When tetragonal Mg₅IrAg₄ (P4/mmm) is calculated with DFT (r2SCAN), the Re(ε) at 633 nm is -12 and the imaginary permittivity ε″ at 633 nm is 15.
When ScCd2Sn (P4/mmm) is calculated with DFT (r2SCAN), the Re(ε) at 633 nm is -13 and the imaginary permittivity ε″ at 633 nm is 27.
When tetragonal Nb₅W₃ (P4/mmm) is calculated with DFT (r2SCAN), the Re(ε) at 633 nm is -2.2 and the imaginary permittivity ε″ at 633 nm is 25.
When Rh4Zn3Ge (R-3m) is calculated with DFT (r2SCAN), the Re(ε) at 633 nm is 2.1 and the imaginary permittivity ε″ at 633 nm is 17.
We ran DFT (r2SCAN) on monoclinic NiPd₃Ge₄ (Pm) and found that its Re(ε) at 633 nm is 2.2 and its imaginary permittivity ε″ at 633 nm is 23.
We ran DFT (r2SCAN) on orthorhombic Zn₂Ga (Cmcm) and found that its Re(ε) at 633 nm is -28 and its imaginary permittivity ε″ at 633 nm is 35.
When Ta6GaAl (R-3) is calculated with DFT (r2SCAN), the Re(ε) at 633 nm is 2.4 and the imaginary permittivity ε″ at 633 nm is 27.
We ran DFT (r2SCAN) on hexagonal Sc₄AlN₃ (P6₃/mmc) and found that its Re(ε) at 633 nm is 0.65 and its imaginary permittivity ε″ at 633 nm is 7.2.
When Zr4Co3Rh (R-3m) is calculated with DFT (r2SCAN), the Re(ε) at 633 nm is 4.2 and the imaginary permittivity ε″ at 633 nm is 18.
We ran DFT (r2SCAN) on monoclinic YAg₃Zn (P2₁/m) and found that its Re(ε) at 633 nm is -18 and its imaginary permittivity ε″ at 633 nm is 17.
We ran DFT (r2SCAN) on orthorhombic SrCu₂In₅ (Immm) and found that its Re(ε) at 633 nm is -20 and its imaginary permittivity ε″ at 633 nm is 31.
When monoclinic Zr₂Ta₃Si₄ (P2₁/c) is calculated with DFT (r2SCAN), the Re(ε) at 633 nm is 0.35 and the imaginary permittivity ε″ at 633 nm is 19.
When trigonal CoPd₃In₂Se₆ (P3̄m1) is calculated with DFT (r2SCAN), the Re(ε) at 633 nm is 1.5 and the imaginary permittivity ε″ at 633 nm is 21.
When cubic MgNbNi₄ (F4̄3m) is calculated with DFT (r2SCAN), the Re(ε) at 633 nm is 1.8 and the imaginary permittivity ε″ at 633 nm is 21.
When V4Ru4Rh5 (I4/m) is calculated with DFT (r2SCAN), the Re(ε) at 633 nm is -7.5 and the imaginary permittivity ε″ at 633 nm is 51.
We ran DFT (r2SCAN) on tetragonal Mg₂Ni₂H₅ (P4/mmm) and found that its Re(ε) at 633 nm is -0.32 and its imaginary permittivity ε″ at 633 nm is 13.
We ran DFT (r2SCAN) on Rh2NiAl (P4/mmm) and found that its Re(ε) at 633 nm is -4.6 and its imaginary permittivity ε″ at 633 nm is 27.
When monoclinic La₃BiPN (P2₁/m) is calculated with r2SCAN+rVV10, the Re(ε) at 633 nm is 9.9 and the imaginary permittivity ε″ at 633 nm is 8.1.
We ran DFT (r2SCAN) on La3AgZn3 (Imm2) and found that its Re(ε) at 633 nm is -11 and its imaginary permittivity ε″ at 633 nm is 16.
We ran DFT (r2SCAN) on hexagonal Ta₄GeC₂P (P6̄m2) and found that its Re(ε) at 633 nm is 0.18 and its imaginary permittivity ε″ at 633 nm is 25.
When PtTeS (C2/m) is calculated with r2SCAN+rVV10, the Re(ε) at 633 nm is 8.3 and the imaginary permittivity ε″ at 633 nm is 22.
When tetragonal CaLaAu₄ (I4̄m2) is calculated with DFT (r2SCAN), the Re(ε) at 633 nm is -4.0 and the imaginary permittivity ε″ at 633 nm is 9.9.
We ran DFT (r2SCAN) on rhombohedral Ba₂Pt₆SnB (R3̄m) and found that its Re(ε) at 633 nm is -0.37 and its imaginary permittivity ε″ at 633 nm is 18.
We ran DFT (r2SCAN) on rhombohedral Pt (R3̄m) and found that its Re(ε) at 633 nm is -23 and its imaginary permittivity ε″ at 633 nm is 20.